DFT results

| Crystal | Space group | Case | Method | Remark | Result | expt. |
|---|---|---|---|---|---|---|
| Ti6TaRh5 | Immm | - | r2SCAN meta-GGA | - | imaginary part of the dielectric constant due to interband transitions at 0.5 eV 65; imaginary part of the dielectric constant due to interband transitions at 0.75 eV 54; imaginary part of the dielectric constant due to interband transitions at 1 eV 51; imaginary part of the dielectric constant due to interband transitions at 1.25 eV 49; imaginary part of the dielectric constant due to interband transitions at 1.5 eV 46; imaginary part of the dielectric constant due to interband transitions at 2 eV 29 | - |
| CaB2HfO6 | R-3c | under biaxial strain of -2.4% in the (0001) plane | r2SCAN+SOC | - | theoretical bandgap 5.7 eV | - |
| Sm2O2Te | I4/mmm | - | r2SCAN meta-GGA | - | average LO phonon energy 33 meV | - |
| ScRhF6 | R-3 | conduction electrons | HSE06 + SOC | - | thermopower S with 1e+18 carriers/cm³ at 600 K -803 uV/K; thermopower S with 1e+19 carriers/cm³ at 600 K -605 uV/K; thermopower S with 1e+20 carriers/cm³ at 600 K -406 uV/K; thermopower S with 1e+21 carriers/cm³ at 600 K -208 uV/K | - |
| NdOsCl | P-3m1 | (0001) surface | r2SCAN+rVV10 | - | WF 4.5 eV | - |
| MgBe2ZnS4 | P-42m | +1% biaxial strain in the (001) plane | r2SCAN meta-GGA | without LO-TO splitting | highest Γ-point phonon frequency 548 cm^-1 | - |
| Ti2Rh3Zn | P-3m1 | - | r2SCAN meta-GGA | - | optical reflectivity R at 450 nm 52 %; optical reflectivity R at 550 nm 49 %; optical reflectivity R at 633 nm 47 %; optical reflectivity R at 650 nm 48 % | - |
| Rb2CuPtO4 | Amm2 | - | HSE06 hybrid DFT | - | theoretical bandgap 1.5 eV | - |
| Ag2CdGeS4 | Pna21 | - | r2SCAN meta-GGA | - | hull distance 0.0 meV atom⁻¹; atomization energy per atom 3.26 eV per atom; mass per unit volume 4.76 g/cm3 | density = 4.827 g/cm³ (orthorhombic, Pna2_1, X-ray density) |
| La2CoNi3As4 | P-4m2 | - | r2SCAN meta-GGA | - | second-order elastic constant C11 195 GPa; second-order elastic constant C12 74.1 GPa; second-order elastic constant C13 86.7 GPa; second-order elastic constant C33 198 GPa; second-order elastic constant C44 82.1 GPa; second-order elastic constant C66 57.5 GPa | - |
| Ag2Sc2HfS6 | P-31m | - | r2SCAN + SOC | The undoped crystal's own electrons and holes change the coefficient by 10 μV/K or more up to 10¹⁸ per cm³ at 900 K, and the second set's often at heavier doping and lower temperature too. Those values hang on the gap, and on giving electrons and holes the same relaxation time. r2SCAN usually makes a gap too narrow. HSE06 gives these bands a gap of 1.82 eV | Sa (undoped, 600 K) -163 uV/K; Sa (undoped, 900 K) -100 uV/K; Seebeck coefficient Sc of the undoped material at 600 K 579 uV/K; Seebeck coefficient Sc of the undoped material at 900 K 463 uV/K | - |
| K2PdBr4F2 | C2/m | - | r2SCAN+rVV10 | - | formation energy per atom -1.5 eV per atom | - |